formula; symmetry; theory; remark; result
Nb3SnO6; P6322; MACE-MPA-0 (machine-learned potential); -; "conventional cell volume 291.9 Å³; number of formula units Z 2"
KVO(PO4); #85; r2SCAN+U; -; "unit cell volume 245.4 Å³; number of atoms in the cell 16; volume per atom 15.34 Å³"
MgNb2O6; P42/mnm; r2SCAN; -; "unit cell volume 205.4 Å³; number of atoms in the cell 18"
CdZnS2; #156; PBEsol; -; "unit cell volume 87.86 Å³; number of atoms in the cell 4"
Mg3SSeTe; #44; PBEsol; -; "volume of the conventional unit cell 324.2 Å³; number of formula units Z 2"
AlGaSe2; #8; rVV10; doubtful: it relaxed to a cell whose proportions differ from the given one's by over 8%; "unit cell volume 619.2 Å³; number of formula units Z 6"
H8TiN2F6; #164; PET-OMat-S+D3(BJ) (machine-learned potential); -; "conventional cell volume 142.2 Å³; number of atoms in the cell 17; volume per atom 8.362 Å³"
InSb3Se3Te3; #6; r2SCAN+rVV10; -; unit cell volume (Z = 1) 297.0 Å³
Si2As2O; #36; PBEsol; -; "unit cell volume 395.3 Å³; number of atoms in the cell 20"
Ca9FeO10; #12; r2SCAN+U; -; "unit cell volume 535.6 Å³; number of atoms in the cell 40; volume per atom 13.39 Å³"
Ac3Si6N11; #100; r2SCAN; -; "cell volume V (Z = 2) 523.2 Å³; volume per atom 13.08 Å³"
CuBiS2; #43; PBEsol; -; "unit cell volume (Z = 8) 677.4 Å³; volume per atom 21.17 Å³"
Hf5AgSn3; P63/mcm; r2SCAN+rVV10; -; unit cell volume (Z = 2) 373.7 Å³
Ca2AlTiO5; #46; r2SCAN; -; "cell volume 438.5 Å³; number of atoms in the cell 36"
P2WO8; #164; rVV10; -; "conventional cell volume 134.8 Å³; number of atoms in the cell 11"
Sc5O2; C2/m; PBEsol; -; "unit cell volume 230.4 Å³; number of formula units Z 2"
Mo2AlRh; #139; r2SCAN+rVV10; -; "unit-cell volume 116.4 Å³; number of atoms in the cell 8; volume per atom 14.55 Å³"
o-MAX TiMo2AlC2; -; PBEsol; -; "volume of the conventional unit cell 142.5 Å³; number of formula units Z 2"
DyCr2Mn4Ge6; Cmm2; PBE; -; "cell volume 379.6 Å³; number of formula units Z 2"
HfVN2; #187; PBEsol; -; "volume of the conventional unit cell 47.05 Å³; number of atoms in the cell 4"
Zn3BeTe4; I-42m; r2SCAN; -; "volume of the conventional unit cell 431.4 Å³; number of formula units Z 2"
RbLiMoO4; #161; r2SCAN; -; "unit cell volume (hexagonal axes, 42 atoms) 788.8 Å³; volume per atom 18.78 Å³"
Co2B; #140; SevenNet-0 (machine-learned potential); -; "unit-cell volume 104.2 Å³; number of atoms in the cell 12; volume per atom 8.686 Å³"
Ge2Se3S; #8; PBE+D3(BJ); -; "unit-cell volume 330.4 Å³; number of atoms in the cell 12"